Simulation summary

r2SCAN meta-GGA gives CuNi2Se6 (P21/c) a magnetic moment of 0.10 μB per formula unit.

r2SCAN meta-GGA predicts that rhombohedral Na8ZrO6 (R-3) has a magnetic moment of 0.00 μB per formula unit.

vdW-DF2 predicts that Nd3Ni13B2 (P6/mmm) (remark: 4f moments left out) has a magnetic moment of 1.20 μB per formula unit.

r2SCAN+rVV10 predicts that orthorhombic Mg4BAsSe4 (Pca2_1) has a total spin moment of 0.00 μB/formula unit.

HSE12 predicts that rhombohedral AcCuF6 (R-3m) (remark: another spin order may be lower) has a net magnetic moment of 2.0 μB/formula unit.

r2SCAN meta-GGA predicts that Mg2HfFe9 (R-3m) has a net magnetic moment of 21.31 μB/formula unit.

GGA-PBE gives YNb3O6 (P6322) a magnetic moment per formula unit of 0.00 μB.

r2SCAN meta-GGA gives orthorhombic ScThAsTe2 (Cmcm) a total spin moment of 0.00 μB/formula unit.

r2SCAN meta-GGA predicts that triclinic InGa2AlO6 (P-1) has a magnetic moment per formula unit of 0.00 μB.

r2SCANh predicts that tetragonal Na4CoO4 (P-42_1c) has a net moment per formula unit of 5.00 μB.

r2SCAN meta-GGA predicts that rhombohedral Al4IrF15 (R-3c) has a total spin moment of 0.00 μB/formula unit.

r2SCAN meta-GGA gives hexagonal SrIn2 (P6_3/mmc) a magnetic moment of 0.00 μB/formula unit.